Simulation summary

V2PtN (R-3m) by r2SCAN+SOC → magnetic anisotropy constant K 1.09 MJ/m³, E_MAE 0.16 meV per magnetic atom
MgK₂Cl₃F (Immm, orthorhombic) by r²SCAN → conduction-band effective mass along b 0.41 m_e, electron effective mass me* along the c direction 0.42 m_e, me* along a 0.50 m_e
NiYBN (P4/nmm, tetragonal) by r²SCAN → ε1 at 633 nm 3.7, imaginary permittivity ε″ at 633 nm 5.8
GaMnGe (I4/mmm, tetragonal), (100) slab, 7.8 Å film by PBEsol+DMFT → max. long-lived d moment (PM state) 3.410 μB, largest instantaneous d-shell magnetic moment 3.575 μB
Pb₂LiSbSe₄ (Imma, orthorhombic) by r2SCAN+rVV10 → Fermi-level DOS projected onto Pb 6s orbitals (per eV per Pb atom) 0.00, Fermi-level DOS projected onto Pb 6p orbitals (per eV per Pb atom) 0.002, Fermi-level DOS projected onto Sb 5s orbitals (per eV per Sb atom) 0.001, Fermi-level DOS projected onto Sb 5p orbitals (per eV per Sb atom) 0.004, Fermi-level DOS projected onto Se 4p orbitals (per eV per Se atom) 0.001
Sn₅IrCa (P4/mmm, tetragonal) by r²SCAN → avg. Im ε_inter for λ from 800 to 2500 nm 47
InZnAgLi (F4̄3m, cubic) by PET-OMAD-S (machine-learned potential) → incompressibility 65 GPa
Al₂RhV (P4/mmm, tetragonal) by r²SCAN → L* (CIELAB colour) 78, CIELAB a* 3, CIE 1976 b* coordinate 2, CIE 1976 a,b chroma 4